First-principles data

2H-gallium monoarsenide / DFT (r2SCAN) / specific heat at constant volume at 298 K: 0.321 kJ/(kg K)